## PbAs2S2Te2 [R-3m]
PBE+rVV10L results
unit cell volume (hexagonal axes, Z = 3): 543.0 Å³
volume per atom: 25.86 Å³

## BaAlSiF [P4/nmm]
r2SCAN results
unit cell volume: 174.6 Å³
number of atoms in the cell: 8

## YCrB4 [Pbam]
r2SCAN+rVV10 results
unit cell volume (Z = 4): 235.0 Å³

## fcc copper
PBE results
unit cell volume: 47.64 Å³
number of atoms in the cell: 4

## rocksalt tin antimonide [Fm-3m]
r2SCAN+rVV10 results
unit cell volume (8 atoms): 227.4 Å³
volume per atom: 28.43 Å³

## vacancy-ordered double perovskite cesium hexachlorotungstate(IV)
PBEsol results
unit cell volume (Z = 4): 1035 Å³

## NbSF2 [P4/mmm]
SevenNet-l3i5 (machine-learned potential) results
unit cell volume: 81.55 Å³
number of atoms in the cell: 4
volume per atom: 20.39 Å³

## Sr2OI2 [Cmmm]
PBE results
unit cell volume: 318.0 Å³
number of formula units Z: 2

## ScTiRh2 [I4/mmm]
r2SCAN results
unit cell volume: 124.9 Å³
number of atoms in the cell: 8
volume per atom: 15.61 Å³

## Pb3CdS4 [R-3m]
SevenNet-0 (machine-learned potential) results
unit cell volume (hexagonal axes, 24 atoms): 608.9 Å³
volume per atom: 25.37 Å³

## FeNi8Au2 [C2/m]
EAM (force field) results
unit cell volume: 264.4 Å³
number of formula units Z: 2

## Li2RhAl [F-43m]
r2SCAN results
unit cell volume: 211.3 Å³
number of formula units Z: 4

## Cs3CrO4F [I4/mcm]
r2SCAN results
unit cell volume: 788.8 Å³
number of formula units Z: 4
volume per atom: 21.91 Å³

## Pd3Sn2S2 [R-3m]
HSE06 results
unit cell volume (hexagonal axes): 407.7 Å³
number of atoms in the cell: 21

## BaMg2Pt3 [P6/mmm]
r2SCAN results
unit cell volume (6 atoms): 120.8 Å³

## Ba3Mg2As4 [C2/m]
SOGGA results
unit cell volume (18 atoms): 511.0 Å³
volume per atom: 28.39 Å³

## Ca2Co3O8 [C2/m]
SevenNet-0 (machine-learned potential) results
unit cell volume: 296.9 Å³
number of atoms in the cell: 26

## GaZrO4 [P-1]
r2SCAN results
unit cell volume (Z = 8): 569.3 Å³

## Sr2TiNbS6 [P4/mmm]
PBE results
unit cell volume (Z = 1): 223.6 Å³
volume per atom: 22.36 Å³

## Ge8Bi2AsP3 [Pm]
MACE-MPA-0 (machine-learned potential) results
unit cell volume: 298.0 Å³
number of formula units Z: 1
volume per atom: 21.28 Å³

## Zn2SnAs3 [Cc]
MACE-MPA-0 (machine-learned potential) results
unit cell volume (24 atoms): 611.0 Å³
volume per atom: 25.46 Å³

## NaCaMgAlSi4O12 [C2]
r2SCAN results
unit cell volume (Z = 2): 420.0 Å³

## LiSrAs [P63/mmc]
r2SCAN results
unit cell volume: 142.6 Å³
number of formula units Z: 2

## TiAuAl2 [P4/mmm]
r2SCAN results
unit cell volume (4 atoms): 62.84 Å³